Q: What does r²SCAN give for Ti2Pd3Cu4 (C2/m, No. 12)?
A: The mean atoms-in-molecules (AIM) charge on Ti is 1.51 e, the mean atoms-in-molecules (AIM) charge on Pd is -0.75 e and the mean atoms-in-molecules (AIM) charge on Cu is -0.19 e.

Q: What does r²SCAN give for Eu3InO6 (Cmc21)?
A: The mean atoms-in-molecules (AIM) charge on Eu is 2.07 e, the mean atoms-in-molecules (AIM) charge on In is 1.77 e and the mean atoms-in-molecules (AIM) charge on O is -1.33 e.

Q: What does r²SCAN give for CoRu3Ir12 (P4/mmm, No. 123)?
A: The mean atoms-in-molecules (AIM) charge on Co is 0.60 e, the mean atoms-in-molecules (AIM) charge on Ru is 0.38 e and the mean atoms-in-molecules (AIM) charge on Ir is -0.15 e.

Q: What does r²SCAN+U+rVV10 give for KFe3Cl12 (R3c)?
A: The mean atoms-in-molecules (AIM) charge on K is 0.87 e, the mean atoms-in-molecules (AIM) charge on Fe is 1.59 e and the mean atoms-in-molecules (AIM) charge on Cl is -0.47 e.

Q: What does r²SCAN+U+rVV10 give for Cs2AgCrI6 (Fm-3m, No. 225)?
A: The mean atoms-in-molecules (AIM) charge on Cs is 0.83 e, the mean atoms-in-molecules (AIM) charge on Ag is 0.45 e, the mean atoms-in-molecules (AIM) charge on Cr is 1.24 e and the mean atoms-in-molecules (AIM) charge on I is -0.56 e.

Q: What does r²SCAN give for Ti2MoRh (P4/mmm, No. 123)?
A: The mean atoms-in-molecules (AIM) charge on Ti is 1.27 e, the mean atoms-in-molecules (AIM) charge on Mo is -0.88 e and the mean atoms-in-molecules (AIM) charge on Rh is -1.66 e.

Task: estimate the r²SCAN result for La3Ru8B6 (Fmmm).
Answer: mean atoms-in-molecules (AIM) charge on La 1.48 e, mean atoms-in-molecules (AIM) charge on Ru -0.31 e and mean atoms-in-molecules (AIM) charge on B -0.33 e

Task: estimate the r²SCAN result for CaZn2GaAl (I-4m2, No. 119).
Answer: mean atoms-in-molecules (AIM) charge on Ca 1.38 e, mean atoms-in-molecules (AIM) charge on Zn -0.86 e, mean atoms-in-molecules (AIM) charge on Ga -0.48 e and mean atoms-in-molecules (AIM) charge on Al 0.82 e

Q: What does r²SCAN give for MgCu2As2 (I4/mmm)?
A: The mean atoms-in-molecules (AIM) charge on Mg is 1.66 e, the mean atoms-in-molecules (AIM) charge on Cu is 0.16 e and the mean atoms-in-molecules (AIM) charge on As is -0.99 e.

Task: estimate the r²SCAN+rVV10 result for Ba2Ag3InBi4 (P-4m2, No. 115).
Answer: mean atoms-in-molecules (AIM) charge on Ba 1.33 e, mean atoms-in-molecules (AIM) charge on Ag -0.28 e, mean atoms-in-molecules (AIM) charge on In 0.15 e and mean atoms-in-molecules (AIM) charge on Bi -0.49 e

Q: What does r²SCAN give for Ta11W (Cmmm, No. 65)?
A: The mean atoms-in-molecules (AIM) charge on Ta is 0.09 e and the mean atoms-in-molecules (AIM) charge on W is -0.94 e.

Q: What does r²SCAN+rVV10 give for C2H9Cl2N5 (P21/c, No. 14)?
A: The mean atoms-in-molecules (AIM) charge on C is 1.84 e, the mean atoms-in-molecules (AIM) charge on H is 0.50 e, the mean atoms-in-molecules (AIM) charge on N is -1.33 e and the mean atoms-in-molecules (AIM) charge on Cl is -0.77 e.

Q: What does r²SCAN give for LaMgRu2Ge2 (P4mm, No. 99)?
A: The mean atoms-in-molecules (AIM) charge on La is 1.43 e, the mean atoms-in-molecules (AIM) charge on Mg is 1.48 e, the mean atoms-in-molecules (AIM) charge on Ru is -0.81 e and the mean atoms-in-molecules (AIM) charge on Ge is -0.64 e.

Q: What does r²SCAN give for Y2H2S (P-3m1, No. 164)?
A: The mean atoms-in-molecules (AIM) charge on Y is 1.70 e, the mean atoms-in-molecules (AIM) charge on H is -0.91 e and the mean atoms-in-molecules (AIM) charge on S is -1.56 e.

Q: What does r²SCAN give for cesium tetrafluoroarsenate(III) (CsAsF4) (P21, No. 4)?
A: The mean atoms-in-molecules (AIM) charge on Cs is 0.94 e, the mean atoms-in-molecules (AIM) charge on As is 2.04 e and the mean atoms-in-molecules (AIM) charge on F is -0.75 e.

Task: estimate the r²SCAN result for ScHfSnC (P-3m1, No. 164).
Answer: mean atoms-in-molecules (AIM) charge on Sc 1.63 e, mean atoms-in-molecules (AIM) charge on Hf 1.66 e, mean atoms-in-molecules (AIM) charge on Sn -1.02 e and mean atoms-in-molecules (AIM) charge on C -2.27 e

Task: estimate the r²SCAN result for VNi4Ru (Cmcm, No. 63).
Answer: mean atoms-in-molecules (AIM) charge on V 1.19 e, mean atoms-in-molecules (AIM) charge on Ni -0.22 e and mean atoms-in-molecules (AIM) charge on Ru -0.31 e

Task: estimate the r²SCAN+rVV10 result for TbAg(C2O4)(SO4)·H2O (C2/m, No. 12).
Answer: mean atoms-in-molecules (AIM) charge on Ag 0.71 e, mean atoms-in-molecules (AIM) charge on Tb 2.35 e, mean atoms-in-molecules (AIM) charge on H 0.65 e, mean atoms-in-molecules (AIM) charge on C 1.76 e, mean atoms-in-molecules (AIM) charge on S 4.11 e and mean atoms-in-molecules (AIM) charge on O -1.33 e

Task: estimate the r²SCAN+rVV10 result for C10H12N2O5 (P21, No. 4).
Answer: mean atoms-in-molecules (AIM) charge on C 0.64 e, mean atoms-in-molecules (AIM) charge on H 0.17 e, mean atoms-in-molecules (AIM) charge on O -1.17 e and mean atoms-in-molecules (AIM) charge on N -1.32 e

Q: What does r²SCAN give for CsRbCaH4 (I4mm, No. 107)?
A: The mean atoms-in-molecules (AIM) charge on Cs is 0.76 e, the mean atoms-in-molecules (AIM) charge on Rb is 0.80 e, the mean atoms-in-molecules (AIM) charge on Ca is 1.50 e and the mean atoms-in-molecules (AIM) charge on H is -0.76 e.

Q: What does r²SCAN give for HoCo2Si2 (I4/mmm, No. 139)?
A: The mean atoms-in-molecules (AIM) charge on Ho is 1.63 e, the mean atoms-in-molecules (AIM) charge on Co is -0.65 e and the mean atoms-in-molecules (AIM) charge on Si is -0.16 e.

Q: What does r²SCAN give for La8AuAl2 (C2/m, No. 12)?
A: The mean atoms-in-molecules (AIM) charge on La is 0.68 e, the mean atoms-in-molecules (AIM) charge on Au is -2.06 e and the mean atoms-in-molecules (AIM) charge on Al is -1.67 e.

Task: estimate the r²SCAN result for BaMg2Ag2Ga2 (R-3m, No. 166).
Answer: mean atoms-in-molecules (AIM) charge on Ba 1.24 e, mean atoms-in-molecules (AIM) charge on Mg 1.49 e, mean atoms-in-molecules (AIM) charge on Ag -1.10 e and mean atoms-in-molecules (AIM) charge on Ga -1.01 e

Q: What does r²SCAN give for Pt3AgGa2 (P4/mmm, No. 123)?
A: The mean atoms-in-molecules (AIM) charge on Pt is -0.67 e, the mean atoms-in-molecules (AIM) charge on Ag is 0.21 e and the mean atoms-in-molecules (AIM) charge on Ga is 0.90 e.

Task: estimate the r²SCAN result for LiTlOs2O8 (C2/m, No. 12).
Answer: mean atoms-in-molecules (AIM) charge on Li 0.92 e, mean atoms-in-molecules (AIM) charge on Tl 0.91 e, mean atoms-in-molecules (AIM) charge on Os 2.59 e and mean atoms-in-molecules (AIM) charge on O -0.88 e

Task: estimate the r²SCAN result for Sr3Cu2Ge4 (C2/m, No. 12).
Answer: mean atoms-in-molecules (AIM) charge on Sr 1.39 e, mean atoms-in-molecules (AIM) charge on Cu -0.43 e and mean atoms-in-molecules (AIM) charge on Ge -0.83 e

Q: What does r²SCAN give for BaSr3Nb4O12 (P4/mmm, No. 123)?
A: The mean atoms-in-molecules (AIM) charge on Ba is 1.55 e, the mean atoms-in-molecules (AIM) charge on Sr is 1.64 e, the mean atoms-in-molecules (AIM) charge on Nb is 2.48 e and the mean atoms-in-molecules (AIM) charge on O is -1.36 e.

Task: estimate the r²SCAN result for Y6GeAs5 (C2/m).
Answer: mean atoms-in-molecules (AIM) charge on Y 1.80 e, mean atoms-in-molecules (AIM) charge on Ge -1.81 e and mean atoms-in-molecules (AIM) charge on As -1.79 e

Q: What does r²SCAN give for ZrRuIrSn (I-4m2)?
A: The mean atoms-in-molecules (AIM) charge on Zr is 1.70 e, the mean atoms-in-molecules (AIM) charge on Ru is -0.79 e, the mean atoms-in-molecules (AIM) charge on Ir is -1.41 e and the mean atoms-in-molecules (AIM) charge on Sn is 0.50 e.

Task: estimate the r²SCAN+U result for BaLa8CoSi6O26 (P1, No. 1).
Answer: mean atoms-in-molecules (AIM) charge on Ba 1.60 e, mean atoms-in-molecules (AIM) charge on La 2.22 e, mean atoms-in-molecules (AIM) charge on Co 1.46 e, mean atoms-in-molecules (AIM) charge on Si 3.30 e and mean atoms-in-molecules (AIM) charge on O -1.56 e

Q: What does r²SCAN give for Sr2Mg3Ga (R-3m, No. 166)?
A: The mean atoms-in-molecules (AIM) charge on Sr is 1.19 e, the mean atoms-in-molecules (AIM) charge on Mg is -0.08 e and the mean atoms-in-molecules (AIM) charge on Ga is -2.14 e.

Q: What does r²SCAN give for ordered CaGa0.5Al1.5 (R-3m, No. 166)?
A: The mean atoms-in-molecules (AIM) charge on Ca is 1.27 e, the mean atoms-in-molecules (AIM) charge on Ga is -1.34 e and the mean atoms-in-molecules (AIM) charge on Al is -0.40 e.